As2Se3 (#166) | an independent-particle absorption spectrum (r²SCAN+rVV10, shifted to HSE06's gap) | theoretical maximum solar cell efficiency for a film 100 nm thick 21.2 % | birefringence (λ = 589 nm) 0.007 | real refractive index (589 nm) 6.03 | calculated blueshift of the optical absorption onset from the electronic band gap 0.17 eV [measured: As2Se3 (amorphous, glass): refractive index 2.93 (at 1000 nm)]